formula	symmetry	functional	result
Na2NdYSe4	No. 10	r2SCAN+rVV10	conduction-band density-of-states effective mass 0.97 m0; NC (300 K) 2.4e+19 cm^-3; energy separation between the two lowest conduction bands 0.03 eV; hole effective mass 1.0 m0; mh* (DOS) 1.8 m0; NV (300 K) 6e+19 cm^-3
CsLiSiP2	No. 12	r2SCAN+rVV10	conduction-band density-of-states effective mass 1.4 m0; NC (300 K) 3.9e+19 cm^-3; energy separation between the two lowest conduction bands 0.50 eV; hole effective mass 0.71 m0; mh* (DOS) 1.8 m0; NV (300 K) 6.3e+19 cm^-3
Al2TeS4	I4/m	r²SCAN	conduction-band density-of-states effective mass 3.2 m0; NC (300 K) 1.4e+20 cm^-3; energy separation between the two lowest conduction bands 0.00 eV; hole effective mass 1.1 m0; mh* (DOS) 1.7 m0; NV (300 K) 5.4e+19 cm^-3
Mg4SnSe6	No. 9	r2SCAN+rVV10	conduction-band density-of-states effective mass 0.29 m0; NC (300 K) 3.9e+18 cm^-3; energy separation between the two lowest conduction bands 0.50 eV; hole effective mass 2.3 m0; mh* (DOS) 5.2 m0; NV (300 K) 3e+20 cm^-3
Mo2O2(PO4)(P2O7)	No. 14	r2SCAN+U	conduction-band density-of-states effective mass 9.2 m0; NC (300 K) 7e+20 cm^-3; E(next same-spin CB) − E(lowest CB) 0.00 eV; energy separation to the opposite-spin conduction band minimum 0.03 eV; hole effective mass 4.6 m0; mh* (DOS) 6.1 m0
LaCu(SO4)2	No. 164	r²SCAN	conduction-band density-of-states effective mass 48 m0; NC (300 K) 8.3e+21 cm^-3; energy separation between the two lowest conduction bands 0.01 eV; hole effective mass 48 m0; mh* (DOS) 42 m0; NV (300 K) 6.8e+21 cm^-3
PbZnVO4(OH)	Pnma	r²SCAN	conduction-band density-of-states effective mass 7.6 m0; NC (300 K) 5.3e+20 cm^-3; energy separation between the two lowest conduction bands 0.00 eV; hole effective mass 2.4 m0; mh* (DOS) 2.4 m0; NV (300 K) 9.2e+19 cm^-3
YSc3O6	No. 11	r²SCAN	conduction-band density-of-states effective mass 1.1 m0; NC (300 K) 3e+19 cm^-3; energy separation between the two lowest conduction bands 0.78 eV; hole effective mass 1.4 m0; mh* (DOS) 1.8 m0; NV (300 K) 6.3e+19 cm^-3
Y2TeSeS	No. 12	r2SCAN+rVV10	conduction-band density-of-states effective mass 1.1 m0; NC (300 K) 2.9e+19 cm^-3; energy separation between the two lowest conduction bands 0.24 eV; hole effective mass 0.79 m0; mh* (DOS) 1.1 m0; NV (300 K) 2.7e+19 cm^-3
C12H9BrClN3O3	No. 9	r2SCAN+rVV10	conduction-band density-of-states effective mass 11 m0; NC (300 K) 9.4e+20 cm^-3; energy separation between the two lowest conduction bands 0.00 eV; hole effective mass 11 m0; mh* (DOS) 8.5 m0; NV (300 K) 6.3e+20 cm^-3
FrMoCl6	C2/c	r2SCAN+U+rVV10	conduction-band density-of-states effective mass 2.8 m0; NC (300 K) 1.2e+20 cm^-3; E(next same-spin CB) − E(lowest CB) 0.00 eV; energy separation to the opposite-spin conduction band minimum 0.74 eV; hole effective mass 3.0 m0; mh* (DOS) 1.9 m0
KPuO(AsO4)	No. 15	r²SCAN	conduction-band density-of-states effective mass 8.8 m0; NC (300 K) 6.5e+20 cm^-3; E(next same-spin CB) − E(lowest CB) 0.14 eV; energy separation to the opposite-spin conduction band minimum 1.38 eV; hole effective mass 6.0 m0; mh* (DOS) 11 m0
NdMoO4Cl	Pbam	r²SCAN	conduction-band density-of-states effective mass 3.6 m0; NC (300 K) 1.7e+20 cm^-3; energy separation between the two lowest conduction bands 0.00 eV; hole effective mass 2.0 m0; mh* (DOS) 5.9 m0; NV (300 K) 3.6e+20 cm^-3
SrMn2(PO4)2	No. 148	r2SCAN+U	conduction-band density-of-states effective mass 0.47 m0; NC (300 K) 8.1e+18 cm^-3; E(next same-spin CB) − E(lowest CB) 0.34 eV; hole effective mass 9.8 m0; mh* (DOS) 22 m0; NV (300 K) 2.5e+21 cm^-3
Ba2H2O	No. 72	r2SCAN+rVV10	conduction-band density-of-states effective mass 0.66 m0; NC (300 K) 1.4e+19 cm^-3; energy separation between the two lowest conduction bands 0.23 eV; hole effective mass 3.5 m0; mh* (DOS) 6.3 m0; NV (300 K) 4e+20 cm^-3
RbBeScSe3	P21/m	r2SCAN+rVV10	conduction-band density-of-states effective mass 1.2 m0; NC (300 K) 3.4e+19 cm^-3; energy separation between the two lowest conduction bands 0.33 eV; hole effective mass 0.69 m0; mh* (DOS) 1.9 m0; NV (300 K) 6.8e+19 cm^-3
Na2(NH3)8P3H3	No. 11	r2SCAN+rVV10	conduction-band density-of-states effective mass 1.4 m0; NC (300 K) 3.9e+19 cm^-3; energy separation between the two lowest conduction bands 0.15 eV; hole effective mass 4.3 m0; mh* (DOS) 6.7 m0; NV (300 K) 4.3e+20 cm^-3
KPm2AgS4	No. 63	r2SCAN+rVV10	conduction-band density-of-states effective mass 1.4 m0; NC (300 K) 4.3e+19 cm^-3; energy separation between the two lowest conduction bands 0.00 eV; hole effective mass 0.83 m0; mh* (DOS) 1.1 m0; NV (300 K) 3e+19 cm^-3
LaY7O12	No. 24	r²SCAN	conduction-band density-of-states effective mass 0.60 m0; NC (300 K) 1.2e+19 cm^-3; energy separation between the two lowest conduction bands 0.50 eV; hole effective mass 4.6 m0; mh* (DOS) 6.1 m0; NV (300 K) 3.8e+20 cm^-3
C16H14F3N5O	No. 4	r2SCAN+rVV10	conduction-band density-of-states effective mass 22 m0; NC (300 K) 2.5e+21 cm^-3; energy separation between the two lowest conduction bands 0.00 eV; hole effective mass 32 m0; mh* (DOS) 12 m0; NV (300 K) 1.1e+21 cm^-3
C2H8Cl3MnN	No. 14	r2SCAN+rVV10	conduction-band density-of-states effective mass 19 m0; NC (300 K) 2.1e+21 cm^-3; E(next same-spin CB) − E(lowest CB) 0.00 eV; hole effective mass 23 m0; mh* (DOS) 13 m0; NV (300 K) 1.2e+21 cm^-3
Tl5Br2F3	No. 12	r2SCAN+rVV10	conduction-band density-of-states effective mass 1.1 m0; NC (300 K) 3e+19 cm^-3; energy separation between the two lowest conduction bands 0.39 eV; hole effective mass 1.0 m0; mh* (DOS) 2.2 m0; NV (300 K) 8e+19 cm^-3
Ca2BiF	No. 129	r²SCAN	conduction-band density-of-states effective mass 2.0 m0; NC (300 K) 6.9e+19 cm^-3; energy separation between the two lowest conduction bands 0.18 eV; hole effective mass 0.36 m0; mh* (DOS) 0.90 m0; NV (300 K) 2.2e+19 cm^-3
Cs2NaPrF6	No. 225	r²SCAN	conduction-band density-of-states effective mass 0.47 m0; NC (300 K) 8e+18 cm^-3; energy separation between the two lowest conduction bands 0.53 eV; hole effective mass 26 m0; mh* (DOS) 44 m0; NV (300 K) 7.3e+21 cm^-3
Na2CoAuH6	No. 164	r²SCAN	conduction-band density-of-states effective mass 1.3 m0; NC (300 K) 3.5e+19 cm^-3; energy separation between the two lowest conduction bands 1.43 eV; hole effective mass 1.3 m0; mh* (DOS) 2.3 m0; NV (300 K) 8.5e+19 cm^-3
potassium trifluorostannate(II)	No. 2	r²SCAN	conduction-band density-of-states effective mass 4.8 m0; NC (300 K) 2.6e+20 cm^-3; energy separation between the two lowest conduction bands 0.08 eV; hole effective mass 3.6 m0; mh* (DOS) 3.3 m0; NV (300 K) 1.5e+20 cm^-3
Na3Sc2TcO6	No. 12	r²SCAN	conduction-band density-of-states effective mass 5.1 m0; NC (300 K) 2.9e+20 cm^-3; E(next same-spin CB) − E(lowest CB) 0.09 eV; hole effective mass 11 m0; mh* (DOS) 15 m0; NV (300 K) 1.4e+21 cm^-3
ZrO2	Pnma	r²SCAN	conduction-band density-of-states effective mass 4.3 m0; NC (300 K) 2.3e+20 cm^-3; energy separation between the two lowest conduction bands 0.00 eV; hole effective mass 2.8 m0; mh* (DOS) 4.8 m0; NV (300 K) 2.7e+20 cm^-3
Ca2FeWO6	No. 2	r2SCAN+U	conduction-band density-of-states effective mass 5.4 m0; NC (300 K) 3.1e+20 cm^-3; E(next same-spin CB) − E(lowest CB) 0.15 eV; hole effective mass 8.2 m0; mh* (DOS) 12 m0; NV (300 K) 1.1e+21 cm^-3
Fr2EuCl4	No. 139	r2SCAN+rVV10	conduction-band density-of-states effective mass 0.27 m0; NC (300 K) 3.5e+18 cm^-3; E(next same-spin CB) − E(lowest CB) 0.31 eV; energy separation to the opposite-spin conduction band minimum 0.05 eV; hole effective mass 21 m0; mh* (DOS) 16 m0
BaSr2S3	Immm	r2SCAN+rVV10	conduction-band density-of-states effective mass 0.95 m0; NC (300 K) 2.3e+19 cm^-3; energy separation between the two lowest conduction bands 0.61 eV; hole effective mass 0.89 m0; mh* (DOS) 1.8 m0; NV (300 K) 6e+19 cm^-3
Sr2NiTiO6	No. 225	r2SCAN+U	conduction-band density-of-states effective mass 4.1 m0; NC (300 K) 2.1e+20 cm^-3; energy separation between the two lowest conduction bands 0.00 eV; hole effective mass 1.8 m0; mh* (DOS) 5.2 m0; NV (300 K) 3e+20 cm^-3